Simulation summary

YZr$_{2}$N$_{3}$ (I4/mmm, no. 139)
functional: r²SCAN
relative increase in electrical resistivity with temperature at room temperature: 0.42 % per K
specific electrical resistance at 77 K: 2.2 uOhm cm
8 nm wire resistivity at room temperature along the best of three axes: 32 uOhm cm
current-weighted carrier mean free path ℓ (300 K): 5.2 nm
Drude scattering time τ at room temperature: 5.5 fs
electronic contribution to the thermal conductivity at room temperature (Wiedemann–Franz law): 32 W m-1 K-1

Ti$_{2}$ZnC MAX phase
functional: r²SCAN
relative increase in electrical resistivity with temperature at room temperature: 0.38 % per K
specific electrical resistance at 77 K: 4.9 uOhm cm
8 nm wire resistivity at room temperature along the best of three axes: 28 uOhm cm
current-weighted carrier mean free path ℓ (300 K): 5.0 nm
Drude scattering time τ at room temperature: 9.6 fs
electronic contribution to the thermal conductivity at room temperature (Wiedemann–Franz law): 26 W m-1 K-1

TiP-type HfP (P63/mmc)
functional: r²SCAN
relative increase in electrical resistivity with temperature at room temperature: 0.37 % per K
specific electrical resistance at 77 K: 4.4 uOhm cm
8 nm wire resistivity at room temperature along the best of three axes: 45 uOhm cm
current-weighted carrier mean free path ℓ (300 K): 9.6 nm
Drude scattering time τ at room temperature: 16 fs
electronic contribution to the thermal conductivity at room temperature (Wiedemann–Franz law): 26 W m-1 K-1

Mo$_{5}$As$_{4}$ (I4/m, no. 87)
functional: r²SCAN
relative increase in electrical resistivity with temperature at room temperature: 0.37 % per K
specific electrical resistance at 77 K: 6.1 uOhm cm
8 nm wire resistivity at room temperature along the best of three axes: 31 uOhm cm
current-weighted carrier mean free path ℓ (300 K): 4.6 nm
Drude scattering time τ at room temperature: 9.4 fs
electronic contribution to the thermal conductivity at room temperature (Wiedemann–Franz law): 16 W m-1 K-1